rhombohedral Si₆B₇P₇H₃₆ (R3m)
functional: DFT (r2SCAN)
total spin moment: 0.00 μB/formula unit

BaMg5O6 (C2/m)
functional: DFT (r2SCAN)
total spin moment: 0.00 μB/formula unit

orthorhombic KAu (Cmcm)
functional: DFT (PBE)
total spin moment: 0.00 μB/formula unit

Cu2RuO5 (P2/m)
functional: DFT (r2SCAN)
total spin moment: 0.00 μB/formula unit